Within GFN1-xTB (tight binding), Al₄As₃Sb (R3m, #160) is found to have a unit cell volume (hexagonal axes) of 541.5 Å³, a number of atoms in the cell of 24 and a volume per atom of 22.56 Å³.
Within GGA-PBE, Pb₄SSeTe₂ (C2/m, #12) is found to have a unit cell volume of 506.3 Å³ and a number of atoms in the cell of 16.
Within HSE06, Ba₂PbBr₃I₃ (P6̄2m, #189) is found to have a volume of the unit cell of 322.2 Å³ and a number of atoms in the cell of 9.
Na3Li3Mn2(CO3)2(PO4)2 (P1) was studied in r2SCAN+U, where its unit cell volume equals 292.0 Å³, its number of atoms in the cell equals 26 and its volume per atom equals 11.23 Å³.
Within r²SCAN, Cs₄(CN)Br₃ (R3m, #160) is found to have a conventional cell volume (hexagonal axes) of 966.1 Å³ and a number of atoms in the cell of 27.
Ba₇Ti₂Nb₄O₂₁ (R3̄m, #166) was studied in r²SCAN, where its conventional cell volume (hexagonal axes) equals 1432 Å³, its number of atoms in the cell equals 102 and its volume per atom equals 14.04 Å³.
Within HSE06, Ca₅MgHfO₈ (Immm, #71) is found to have a conventional cell volume of 414.6 Å³ and a number of atoms in the cell of 30.
Within r²SCAN, Sc3HfSn2C2 (P3m1) is found to have a cell volume (Z = 1) of 143.7 Å³.